Calculated properties

r²SCAN run on AmInBaO4 (space group P2_1/c) finished: opposite-spin valence band edge below the VBM = 2.06 eV, spin splitting between the conduction band edges = 0.86 eV
r2SCAN+U run on CrUO4 (space group Pbcn) finished: opposite-spin valence band edge below the VBM = 1.03 eV, spin splitting between the conduction band edges = 0.46 eV
r2SCAN+rVV10 run on C8H4Cl12CuN6 (space group P-1) finished: opposite-spin valence band edge below the VBM = 0.67 eV, spin splitting between the conduction band edges = 0.67 eV
r²SCAN run on ZrNp3Na3S8 (space group R-3m) finished: opposite-spin valence band edge below the VBM = 2.08 eV, spin splitting between the conduction band edges = 0.38 eV
r2SCAN+U+rVV10 run on MnAgRbBr6 (space group P312) finished: opposite-spin valence band edge below the VBM = 0.17 eV, spin splitting between the conduction band edges = 3.94 eV
r2SCAN+U run on NaCoInF6 (space group P-31c) finished: opposite-spin valence band edge below the VBM = 0.86 eV, spin splitting between the conduction band edges = 0.02 eV
r2SCAN+U run on TiPuKO6 (space group P-31c) finished: opposite-spin valence band edge below the VBM = 0.11 eV, spin splitting between the conduction band edges = 0.22 eV
r2SCAN+U run on Mn2CuBa2F14 (space group C2/c) finished: opposite-spin valence band edge below the VBM = 0.08 eV, spin splitting between the conduction band edges = 0.92 eV